compound, space group, system, theory, remark, formation enthalpy [eV/atom]
Zn2Hg4TeSSe4, Cm, 1/1 SL, PBEsol+D3, doubtful: it includes the strain energy of another functional's geometry, -0.3
Ta3I7, Cmce, -, r²SCAN+rVV10, -, -0.5
Ag2TcFCl5, I4mm, -, DFT (r2SCAN), -, -0.8
KCoVCl6, C2, -, r²SCAN+U+rVV10, -, -1.5
ZrCuAl, P-62m, -, DFT (r2SCAN), -, -0.5
CrNi6Ga, P4/mmm, -, DFT (r2SCAN), -, -0.1
Cd3FeCu2O6, C2/m, -, DFT (r2SCAN), -, -1.0
AgInSnSe4, Imma, -, r²SCAN+rVV10, -, -0.5